With PBEsol+DMFT, we obtain for WRu2Si [P4/mmm] an electronic specific heat coefficient Cel/T of 5.376 mJ/(mol K²).
With PBEsol+DMFT, we obtain for BaCu3O4 [Cmmm, no. 65] (ε_[001] = +3%, uniaxial) an electronic specific heat coefficient Cel/T of 24.456 mJ/(mol K²).